DFT results

r2SCAN gives the (11$\bar{2}$0) surface plane of Sc$_2$Zn$_2$O$_5$ (R3m) (outermost layer Sc2Zn2O5, subsurface Sc2Zn2O5) a shift of the outer Zn atoms toward the vacuum, relative to the slab midplane of -0.38 Å. r2SCAN predicts that the (001) surface plane of Ir$_2$La$_5$ (C2/c) (outermost layer LaIr, subsurface La) has a shift of the outer La atoms toward the vacuum, relative to the slab midplane of -0.07 Å and a shift of the outer Ir atoms toward the vacuum, relative to the slab midplane of -0.40 Å. r2SCAN+rVV10 predicts that the (100) surface plane of ordered Hg$_{0.5}$Cd$_{0.5}$S (Pna2$_1$) (outermost layer HgCdS$_2$, subsurface HgCdS$_2$) has a shift of the outer S atoms toward the vacuum, relative to the slab midplane of 0.20 Å, a shift of the outer Hg atoms toward the vacuum, relative to the slab midplane of -0.60 Å and a shift of the outer Cd atoms toward the vacuum, relative to the slab midplane of -0.61 Å. r2SCAN predicts that the (110) surface plane of MnDyB$_4$ (Pbam) (outermost layer DyB, subsurface B) has a shift of the outer B atoms toward the vacuum, relative to the slab midplane of -0.13 Å and a shift of the outer Dy atoms toward the vacuum, relative to the slab midplane of -0.03 Å.